Computed values

With DFT (r2SCAN), we obtain for L12 NbZn3 a maximum phonon energy of 31 meV.